Computed values

According to r²SCAN+SOC, p-type carriers in hexagonal antiperovskite Ba3SbN (remark: The undoped crystal's own electrons and holes change the coefficient by 10 μV/K or more up to 10¹⁸ per cm³ at 900 K, and the second set's often at heavier doping and lower temperature too. Those values hang on the gap, and on giving electrons and holes the same relaxation time. r2SCAN usually makes a gap too narrow. HSE06 gives these bands a gap of 1.30 eV) has a maximum power factor per unit relaxation time (PF/τ) at 300 K of 5.1 ×10¹⁰ W/(m K² s), a maximum power factor per unit relaxation time (PF/τ) at 600 K of 14 ×10¹⁰ W/(m K² s) and a maximum power factor per unit relaxation time (PF/τ) at 900 K of 23 ×10¹⁰ W/(m K² s). At the r²SCAN level, Rh3Ti3Ge2Si in P-62m, No. 189 shows a nearest-neighbour bond length d(Rh–Si) of 2.44 Å, a nearest-neighbour bond length d(Rh–Ge) of 2.47 Å and a nearest-neighbour bond length d(Ti–Ge) of 2.68 Å. At the r²SCAN level, the SiCO4(100) surface in I-4, No. 82 shows a surface energy σ of 1.0 J m-2. At the PBEsol level, CuK2O2 in I4/mmm, No. 139 (remark: without LO-TO splitting) shows a maximum zone-center phonon frequency (no LO-TO splitting) of 761 cm⁻¹. At the r²SCAN with HSE06 band edges level, Li on Zn's site in ZnGeAsP in Cc (in the growth that favours it most) shows a ΔH_f (E_F = E_VBM + E_g/2) of 0.24 eV. According to r²SCAN+rVV10, Tl5IBr4 in I4/mmm has an average volume of thallium atoms by Bader partitioning of 33.2 Å³, an average volume of iodine atoms by Bader partitioning of 46.6 Å³ and an average volume of bromine atoms by Bader partitioning of 39.9 Å³. At the r²SCAN level, Ge2ON2 in Imm2 shows a stiffness coefficient c11 of 354 GPa, a stiffness coefficient c12 of 1.7 GPa, a stiffness coefficient c13 of 45.1 GPa, a stiffness coefficient c22 of 178 GPa, a stiffness coefficient c23 of 41.4 GPa and a stiffness coefficient c33 of 109 GPa. According to r²SCAN, AlPt3Pd12 in P4/mmm, No. 123 has an abs(m_spin) on Pd (SOC) of 0.00 Bohr magnetons, an abs(m_spin) on Pt (SOC) of 0.00 Bohr magnetons and a total spin magnetic moment with spin-orbit coupling of 0.00 μB per formula unit. At the AM05 level, Lu4NbV3Si4 in I-42m (remark: doubtful) shows a largest atomic spin magnetic moment of 0.000 Bohr magnetons. According to r²SCAN+rVV10, Pnma Co2Si(100) on Fm-3m CeO2(111) has a shortest interatomic distance across the interface of 1.80 Å and an interfacial dipole shift of -0.369 eV. According to r²SCAN with HSE06 band edges, an O vacancy in M-yttrium tantalate in C2/c, No. 15 (8f site at (0.24, 0.47, 0.21)) has a photoluminescence linewidth at 300 K for recombination of a valence-band hole with the defect in charge state +1 of 0.70 eV. At the r²SCAN+U level, PtMnGeO6 in P-31c, No. 163 shows a per-axis rms displacement of Mn atoms from equilibrium at 298 K of 0.050 Å, a per-axis rms displacement of Pt atoms from equilibrium at 298 K of 0.044 Å, a per-axis rms displacement of Ge atoms from equilibrium at 298 K of 0.052 Å and a per-axis rms displacement of O atoms from equilibrium at 298 K of 0.064 Å.